* KBa7Ni8O24 (space group No. 187): DFT-r2SCAN density 5.82 g/cm³, energy above competing phases 20 meV/atom, cohesive energy 4.85 eV/atom, states at Fermi level 0.33 per eV per atom